DFT results

Within r²SCAN, LaSc2Ga6 (P6/mmm) is found to have a La-site Vzz of 0.79 ×10²¹ V/m², a La quadrupolar asymmetry parameter ηQ of 0.00, a modulus of the lanthanum nuclear quadrupole coupling e²Qq/h of 3.93 MHz, a highest La NQR frequency of 0.842 MHz, a Sc-site Vzz of 0.72 ×10²¹ V/m² and a Sc quadrupolar asymmetry parameter ηQ of 0.00. Within r²SCAN, YbFe4Sb12 (Im-3) is found to have an Yb-site Vzz of 0.00 ×10²¹ V/m², a Fe-site Vzz of 5.36 ×10²¹ V/m², a Fe quadrupolar asymmetry parameter ηQ of 0.00, a Sb-site Vzz of -17.8 ×10²¹ V/m², a Sb quadrupolar asymmetry parameter ηQ of 0.41 and a modulus of the antimony nuclear quadrupole coupling e²Qq/h of 233 MHz.